| formula | symmetry | functional | elastic Debye temperature θD [K] |
|---|---|---|---|
| In3GaNSb3 | R3m | PBEsol | 188.6 |